[rev-vdW-DF2] CrS2 in Fd-3m: unit cell volume (48 atoms) = 828.0 Å³
[PET-OMat-S (machine-learned potential)] trigonal NbW2 in P-3m1: cell volume V = 50.28 Å³, number of formula units Z = 1
[SevenNet-0 (machine-learned potential)] hexagonal BaS6SrZr2 in P-6m2: cell volume = 254.8 Å³, number of formula units Z = 1
[HSE06+D3] orthorhombic B3CsO5 in P212121: cell volume V = 479.5 Å³, number of formula units Z = 4
[rev-vdW-DF2] BiCd2Cl7 in P21: cell volume V (20 atoms) = 607.4 Å³, volume per atom = 30.37 Å³
[DFT-PBEsol] Sr2NiCuP2 in P-6m2: cell volume = 118.1 Å³, number of formula units Z = 1, volume per atom = 19.68 Å³
[DFT-r2SCAN] orthorhombic PbTi2Zn in Cmmm: unit cell volume (Z = 4) = 333.0 Å³, volume per atom = 20.81 Å³
[SevenNet-l3i5 (machine-learned potential)] tetragonal Mg2O6TaY in P4/mmm: unit cell volume = 141.3 Å³, number of formula units Z = 1, volume per atom = 14.13 Å³
[PET-OMat-S (machine-learned potential)] orthorhombic Al4AsBi4In4P3 in Imm2: cell volume = 956.8 Å³, number of formula units Z = 2
[PET-OMat-S (machine-learned potential)] tetragonal Ag6InSi in P4/mmm: cell volume V (Z = 1) = 144.2 Å³
[DFT-r2SCAN] tetragonal CoFePt2 in P4/mmm: volume of the conventional unit cell (4 atoms) = 54.60 Å³, volume per atom = 13.65 Å³
[r2SCAN+D3(BJ)] rhombohedral MgO6Sn2Zn in R3: volume of the unit cell (hexagonal axes) = 337.1 Å³, number of formula units Z = 3, volume per atom = 11.24 Å³
[mBEEF] tetragonal Al2CoTi in P4/mmm: conventional cell volume = 56.24 Å³, number of atoms in the cell = 4
[DFT-r2SCAN] hexagonal CuLaMg in P-62m: cell volume V = 215.0 Å³, number of formula units Z = 3
[DFT-r2SCAN] monoclinic AuO7Y4 in C2/m: volume of the unit cell (24 atoms) = 329.5 Å³
[DFT-PBEsol] monoclinic AlAsInP in Cc: conventional cell volume = 383.0 Å³, number of atoms in the cell = 16